Task: estimate the r2SCAN+rVV10 result for MoO3 (R3c).
Answer: net magnetization 0.00 Bohr magnetons per atom

Task: estimate the r2SCAN+rVV10 result for K3MnS4 (P-6).
Answer: net magnetization 0.00 Bohr magnetons per atom

Q: What does r2SCAN give for CoSc7Cl12 (R-3)?
A: The net magnetization is 0.00 Bohr magnetons per atom.

Task: estimate the r2SCAN result for dimolybdenum nitride (I4₁/amd).
Answer: net magnetization 0.00 Bohr magnetons per atom

Task: estimate the r2SCAN0 result for orthorhombic NaClO4 (Cmcm).
Answer: net magnetization 0.00 Bohr magnetons per atom

Task: estimate the r2SCAN+rVV10 result for MoRb₂Se₄ (P2₁/m).
Answer: net magnetization 0.00 Bohr magnetons per atom

Q: What does r2SCAN give for Al₂Pd₂Sr (I4/mmm)?
A: The net magnetization is 0.00 Bohr magnetons per atom.

Q: What does r2SCAN+rVV10 give for KOH·4H₂O (Cm)?
A: The net magnetization is 0.00 Bohr magnetons per atom.

Q: What does r2SCAN give for CdSe₂Zn (P4̄m2)?
A: The net magnetization is 0.00 Bohr magnetons per atom.

Q: What does r2SCAN give for SrCuSF (Cmme)?
A: The net magnetization is 0.00 Bohr magnetons per atom.

Task: estimate the r2SCAN+rVV10 result for RbBeP (P63/mmc).
Answer: net magnetization 0.00 Bohr magnetons per atom

Q: What does r2SCAN+rVV10 give for CrLaLi₃N₃ (R3̄)?
A: The net magnetization is 0.00 Bohr magnetons per atom.

Q: What does r2SCAN give for Sc2Ir (I4/mcm) (remark: the magnetic order is undecided)?
A: The net magnetization is 0.12 Bohr magnetons per atom.

Task: estimate the r2SCAN+rVV10 result for Au₂O₅P (P1̄).
Answer: net magnetization 0.00 Bohr magnetons per atom

Q: What does PBE give for AgAs₂Ba₂Li (P6̄m2)?
A: The net magnetization is 0.00 Bohr magnetons per atom.

Task: estimate the HSE06 result for pyrochlore Lu2Hf2O7 (Fd-3m).
Answer: net magnetization 0.00 Bohr magnetons per atom

Task: estimate the r2SCAN+rVV10 result for rock-salt copper monochloride.
Answer: net magnetization 0.00 Bohr magnetons per atom

Task: estimate the r2SCAN result for Ba₂Ca₅Ir₃N₈ (P4mm).
Answer: net magnetization 0.10 Bohr magnetons per atom

Task: estimate the r2SCAN+U result for F₇LiNiV (P1̄).
Answer: net magnetization 0.00 Bohr magnetons per atom

Task: estimate the r2SCAN result for ScTaBe2B2 (P63/mmc).
Answer: net magnetization 0.00 Bohr magnetons per atom

Task: estimate the r2SCAN result for Ca₂CuErH₂ (P4mm) (remark: 4f moments left out).
Answer: net magnetization 0.05 Bohr magnetons per atom

Q: What does r2SCAN give for Fe₅Si₄Ti (C2/m)?
A: The net magnetization is 0.00 Bohr magnetons per atom.

Q: What does r2SCAN+rVV10 give for calcium lanthanum sulphide (I4̄2d)?
A: The net magnetization is 0.00 Bohr magnetons per atom.

Q: What does r2SCAN give for Hf₆NiSi₂ (P6̄2m)?
A: The net magnetization is 0.00 Bohr magnetons per atom.